Calculations on interstitial Ru in ZrO2 [P42/nmc] (in the growth that favours it most) with r2SCAN with HSE06 band edges (remark: further charges may be stable) yield a ΔHf (EF = E_VBM + Eg/2) of 3.36 eV.
With r2SCAN with HSE06 band edges, we obtain for interstitial H in Ba10Bi7Sb3O30 [P-1] (in the growth that favours it most) (remark: further charges may be stable) a ΔHf (EF = E_VBM + Eg/2) of 1.06 eV.